Calculated properties

[PBEsol] chalcopyrite LiInTe2 (space group I-42d): heat capacity at constant pressure at 300 K = 94.04 J/(mol K), entropy at 298.15 K = 165.64 J/(mol K)